{"formula": "CsGeP", "sg": "P6_3mc", "xc": "r²SCAN+rVV10", "electron mass m* in the basal (ab) plane [mₑ]": 0.30, "me* along c [mₑ]": 2.3}
{"formula": "CsLaNb2O7", "sg": "P4/mmm", "case": "electrons", "xc": "HSE06 with spin–orbit coupling", "S (900 K, doping 1e+18 cm⁻³) [μV/K]": -621, "S (900 K, doping 1e+19 cm⁻³) [μV/K]": -423, "S (900 K, doping 1e+20 cm⁻³) [μV/K]": -228, "S (900 K, doping 1e+21 cm⁻³) [μV/K]": -59}